{"compound": "Sc2BiSbO8", "space_group": "Cmmm", "method": "r2SCAN+rVV10", "orientationally averaged effective hole mass (harmonic average) [m0]": 1.678}
{"compound": "Pd3Zn2O8 (1 0 0)", "space_group": "C2/m", "system": "9.4 Å slab", "method": "HISS", "remark": "doubtful: it includes the strain energy of another functional's geometry", "surface energy σ [J/m²]": 0.36}
{"compound": "HgAlTlSnBr4", "space_group": "Cm", "method": "HSE06 hybrid DFT", "softest optical mode frequency at q = 0 (negative if unstable) [cm^-1]": -32.34}
{"compound": "PaTcSn", "space_group": "P-62m", "method": "r2SCAN meta-GGA", "maximum local magnetic moment [μ_B]": 0.57, "spontaneous magnetization [T]": 0.05, "abs((N_↑ − N_↓)/(N_↑ + N_↓)) at E_F [%]": 11, "ferromagnetic stabilization energy relative to the lowest competing magnetic order [meV per magnetic atom]": 6.2}